NbMoSe5 (P21/m) was studied in r2SCAN+rVV10, where its electrons per atom (filled shells, Nb 4d) equals 4.1, its electrons per atom (filled shells, Mo 4d) equals 5.1, its band centre from the Fermi level (filled shells, Mo 4d) equals -3.17 eV, its electrons per atom (filled shells, Se 4p) equals 4.2 and its band centre from the Fermi level (filled shells, Se 4p) equals -3.92 eV.
Within r2SCAN, Ba2Au7Ga (P-4m2) is found to have an electrons per atom (filled shells, Ba 5p) of 6.0, a band centre from the Fermi level (filled shells, Ba 5p) of -13.69 eV, an electrons per atom (filled shells, Au 5d) of 9.8, a band centre from the Fermi level (filled shells, Au 5d) of -4.29 eV, an electrons per atom (filled shells, Ga 4s) of 1.6 and a band centre from the Fermi level (filled shells, Ga 4s) of -5.85 eV.